crystal	symmetry	theory	result
Ca<sub>2</sub>Pt<sub>4</sub>Ge<sub>3</sub>As	P-4m2	r2SCAN	resistivity × MFP, worst axis 63.8 ×10⁻¹⁶ Ω m²
Sr<sub>2</sub>MgCu<sub>3</sub>Ge<sub>4</sub>	P-4m2	r2SCAN	resistivity × MFP, worst axis 29.7 ×10⁻¹⁶ Ω m²
PtCu<sub>5</sub>Ga<sub>2</sub>	Pbam	r2SCAN	resistivity × MFP, worst axis 11.7 ×10⁻¹⁶ Ω m²
TiCuB	Cmcm	r2SCAN	resistivity × MFP, worst axis 48.8 ×10⁻¹⁶ Ω m²
Sr<sub>6</sub>CaH<sub>12</sub>	R-3	r2SCAN	resistivity × MFP, worst axis 60.8 ×10⁻¹⁶ Ω m²; current spin polarization -26 %
Mg<sub>6</sub>Ag<sub>5</sub>	Immm	r2SCAN	resistivity × MFP, worst axis 14.6 ×10⁻¹⁶ Ω m²
La<sub>4</sub>Rh<sub>3</sub>Zn	Pmm2	r2SCAN	resistivity × MFP, worst axis 19.5 ×10⁻¹⁶ Ω m²
Ca2Au3In	Imm2	r2SCAN	resistivity × MFP, worst axis 19.9 ×10⁻¹⁶ Ω m²